DFT results

* BeCdSn2P4 (I-4): hybrid DFT (HSE06) formation enthalpy -0.20 eV per atom
* Pt (111) on LiYF₄ (112) (scheelite type): r2SCAN+rVV10 with HSE06 band edges n-SBH 5.24 eV
* Ti3C2 (R-3m): hybrid DFT (HSE06) (remark: doubtful: it includes the strain energy of another functional's geometry) formation enthalpy -0.90 eV per atom
* Ba₅IrAg (C2/c, No. 15): DFT (r2SCAN) formation enthalpy -0.18 eV per atom
* Ba3Ir4Ge16 (I4/mmm): DFT (r2SCAN) K_0 93 GPa
* YCo₃O₆ (C2/m, No. 12): r2SCAN+U modulus of elasticity in shear 97.0 GPa, Young's modulus E 245 GPa, Poisson's coefficient ν 0.26, ρ 5.57 g/cc, modulus of hydrostatic compression 169 GPa, universal anisotropy 0.78
* Li2CdGeSe2Te2 (Fmm2), +1% biaxial strain in the (010) plane: hybrid DFT (HSE06) lowest optical phonon frequency at Γ (imaginary shown as negative) 45.23 1/cm
* Pb3GeSn2 (P3m1): DFT (r2SCAN) lowest optical phonon frequency at Γ (imaginary shown as negative) 22.65 1/cm